First-principles data

Within r2SCAN+rVV10, BiPd2ZrS6 [Pm, No. 6] is found to have a volume of the unit cell of 868.0 Å³ and a number of formula units Z of 4.
orthorhombic silver tantalate [Cmcm, No. 63] was studied in hybrid DFT (HSE06), where its volume of the unit cell (40 atoms) equals 486.8 Å³.
Within DFT (r2SCAN), La2RuGa2 [C2/m, No. 12] is found to have a volume of the unit cell of 465.6 Å³, a number of formula units Z of 4 and a volume per atom of 23.28 Å³.
Ni2InSbO6 [R3] was studied in r2SCAN+U, where its volume of the unit cell (hexagonal axes, 30 atoms) equals 333.0 Å³.
Within DFT (r2SCAN), Eu2PI [R-3m, No. 166] is found to have a volume of the unit cell (hexagonal axes) of 382.4 Å³, a number of atoms in the cell of 12 and a volume per atom of 31.87 Å³.
CsK2Cr3Te6 [C2/m, No. 12] was studied in DFT (r2SCAN), where its volume of the unit cell (Z = 2) equals 743.2 Å³.
Within DFT-PBEsol, BaIrIn4 [Pmma, No. 51] is found to have a volume of the unit cell (12 atoms) of 296.7 Å³.
Within r2SCAN+rVV10, ScInSb2Te6 [R3m, No. 160] is found to have a volume of the unit cell (hexagonal axes) of 955.4 Å³ and a number of atoms in the cell of 30.
Ge2S3Te [P3m1, No. 156] was studied in DFT (LDA), where its volume of the unit cell equals 122.1 Å³ and its number of formula units Z equals 1.
MgGaAs [C2, No. 5] was studied in DFT (r2SCAN), where its volume of the unit cell equals 268.9 Å³ and its number of formula units Z equals 4.
In4N3F3 [C2, No. 5] was studied in DFT-PBEsol, where its volume of the unit cell equals 280.7 Å³ and its number of formula units Z equals 2.
Within DFT (r2SCAN), HfRh2Pd [P4/mmm] is found to have a volume of the unit cell of 60.97 Å³, a number of formula units Z of 1 and a volume per atom of 15.24 Å³.
Within DFT (r2SCAN), vacancy-ordered double perovskite cesium hexachlorostannate is found to have a volume of the unit cell (36 atoms) of 1144 Å³ and a volume per atom of 31.77 Å³.
CaTa4O11 [P6322] was studied in DFT (r2SCAN), where its volume of the unit cell (32 atoms) equals 411.8 Å³ and its volume per atom equals 12.87 Å³.
LiScPdGe [F-43m, No. 216] was studied in PET-OMat-S (machine-learned potential), where its volume of the unit cell (Z = 4) equals 249.6 Å³.
Within PBE+D3(BJ), 1T-titanium diselenide [P-3m1, No. 164] is found to have a volume of the unit cell (3 atoms) of 61.36 Å³.